CuNi2O4 (space group Fd-3m) was studied in PBE+U, where its total magnetic moment equals 1.00 μB per formula unit.
Within r2SCAN meta-GGA, LiAsO3 (space group C2/c) is found to have a total magnetic moment of 0.00 μB per formula unit.
Within r2SCAN meta-GGA, RbSr2AsI2 (space group R-3m) is found to have a total magnetic moment of 0.00 μB per formula unit.
Within r2SCAN meta-GGA, TlCu3S2 (space group Pbcn) is found to have a total magnetic moment of 0.00 μB per formula unit.
Within DFT-LDA, TiCoCuNi (space group P4mm) is found to have a total magnetic moment of 0.00 μB per formula unit.
Within HSE03, Zr3FeRh2 (space group P4/mmm) is found to have a total magnetic moment of 2.38 μB per formula unit.
CdAsP (space group I212121) was studied in HSE06 hybrid DFT, where its total magnetic moment equals 0.00 μB per formula unit.
Within r²SCAN+U, RbNpTiO5 (space group C2/c) is found to have a total magnetic moment of 2.0 μB per formula unit.
Within r²SCAN+U+rVV10, NdFeO3 (space group Pnma) (remark: 4f moments left out) is found to have a total magnetic moment of 0.00 μB per formula unit.
Within r²SCAN+rVV10, BaZnSiS4 (space group Ama2) is found to have a total magnetic moment of 0.00 μB per formula unit.
Within rev-vdW-DF2, HfS3 (space group P2_1/m) is found to have a total magnetic moment of 0.00 μB per formula unit.
BaIrPtAs2 (space group I-4m2) was studied in r2SCAN meta-GGA, where its total magnetic moment equals 0.00 μB per formula unit.